{"compound": "VMoGe4", "space_group": "C2/m, no. 12", "method": "r²SCAN", "cell volume V (Z = 2) [Å³]": 177.2, "volume per atom [Å³]": 14.77}
{"compound": "Ti2GaN", "space_group": "R-3m", "method": "PET-OMat-S (machine-learned potential)", "cell volume V (hexagonal axes) [Å³]": 158.4, "number of atoms in the cell": 12}
{"compound": "Cs2ClF", "space_group": "R-3m, no. 166", "method": "r2SCAN+rVV10", "cell volume V (hexagonal axes) [Å³]": 394.0, "number of atoms in the cell": 12, "volume per atom [Å³]": 32.83}
{"compound": "FeCo3", "space_group": "Fm-3m", "method": "r²SCAN", "cell volume V (Z = 4) [Å³]": 178.9, "volume per atom [Å³]": 11.18}